* Cs4AtBr3 [Cmmm]: r²SCAN+rVV10 Vzz(At) 2.38 ×10²¹ V/m², astatine electric field gradient (EFG) asymmetry parameter 0.77
* CsInS2 [R-3m]: WC CBM effective mass 0.20 m₀
* SrCdF4 [I4_1/a]: hybrid DFT (HSE06) calculated Eg 6.43 eV
* K2CuF2Br2 [C2/m]: DFT (PBEsol) lowest optical phonon frequency at Γ (imaginary shown as negative) -80.15 cm⁻¹
* Ca2Pd5Cu5 [Pmmm]: DFT (r2SCAN) free-carrier plasma energy without interband screening 4.84 eV, lowest principal unscreened plasma frequency 4.51 eV, lowest plasmon energy 7.24 eV, −ε1/ε2 at 633 nm 0.38, solar energy absorption of an opaque layer 40 %, VLT (10 nm film) 33 %
* C6H8CdCl2N2 [P21/m]: r²SCAN+rVV10 average on-site force constant of N 767 N/m, average on-site force constant of H 249 N/m, average on-site force constant of Cd 105 N/m, average on-site force constant of C 791 N/m, average on-site force constant of Cl 54 N/m
* Co2NiPd2Si10 [Immm]: revTPSS calculated Eg 0.00 eV
* BaSrTiS4 [P2_1/m]: r²SCAN+rVV10 bulk modulus B0 37 GPa
* AgNi3O2F6 [P-3m1]: hybrid DFT (HSE06) calculated Eg 0.50 eV
* Ag2P2O5F2 [C2/c]: hybrid DFT (HSE06) high-frequency dielectric constant 2.70, optical index n 1.64, linear birefringence 0.075, sub-bandgap reflectance 0.059, electronic polarizability volume 12.4 Å³ per formula unit
* Tl2GaAlS4 [I-4]: r²SCAN+rVV10 energy above the convex hull 60 meV atom⁻¹, atomization energy per atom 3.82 eV per atom, ρ_calc 5.36 g/cm3, formation energy with SOC -0.807 eV per atom
* orthorhombic SrUO4: DFT (r2SCAN) average on-site force constant of Sr 90 N/m, average on-site force constant of U 674 N/m, average on-site force constant of O 164 N/m
* NaSi [C2/c]: DFT (r2SCAN) stiffness coefficient c46 2.0 GPa
* Fe2CoGe [P4/mmm]: DFT (r2SCAN) bulk modulus B0 146 GPa
* C12H6Se6 [C2/c]: r²SCAN+D3(BJ)-ATM+SOC (remark: doubtful) harmonic mean of the directional hole effective masses 3.938 m₀
* AgAlCl4 [I-4]: r²SCAN+rVV10 energy above the convex hull 14 meV atom⁻¹, atomization energy per atom 3.48 eV per atom, ρ_calc 2.88 g/cm3